First-principles data

BaSrNb2O6 (space group P4/mmm) by r2SCAN => permittivity at 633 nm (ε1) -1.3, permittivity at 633 nm (ε2) 0.30
monoclinic Ca3Ge2Zn4 (space group C2/m) by r2SCAN => permittivity at 633 nm (ε1) -2.6, permittivity at 633 nm (ε2) 20
tetragonal BTa2 (space group I4/mcm) by r2SCAN => permittivity at 633 nm (ε1) 6.8, permittivity at 633 nm (ε2) 20
tetragonal HfMg2Zr2 (space group I4/mmm) by r2SCAN => permittivity at 633 nm (ε1) -6.8, permittivity at 633 nm (ε2) 26
La2RhGa (space group P21/m) by r2SCAN => permittivity at 633 nm (ε1) -3.4, permittivity at 633 nm (ε2) 14
rhombohedral Al8La3Zr (space group R3m) by r2SCAN => permittivity at 633 nm (ε1) 0.89, permittivity at 633 nm (ε2) 28
orthorhombic Ga4LaZn2 (space group Cmmm) by r2SCAN => permittivity at 633 nm (ε1) -17, permittivity at 633 nm (ε2) 22
cubic Fe5W (space group F-43m) by r2SCAN => permittivity at 633 nm (ε1) -1.2, permittivity at 633 nm (ε2) 32